DFT results

We ran PBEsol on HfTiAg4Al2 (space group P-6m2) and found that its bulk modulus B0 is 127 GPa.
When Cmcm TiSi2(010) on I4/mmm Ca4As2O(001) is calculated with r²SCAN+rVV10, the shortest film–substrate distance is 2.68 angstrom and the interfacial dipole is 1.27 eV.